At the r2SCAN level, YScPt4Zn6 [Immm, orthorhombic] shows a crystal density of 10.91 g/cm^3, a nearest-neighbor distance averaged over all atoms of 2.657 Å, a cell length a of 5.195 Å, a lattice constant b of 8.532 Å, a c lattice constant of 8.972 Å and an average bond length from Sc to its 6 closest atoms of 2.960 Å.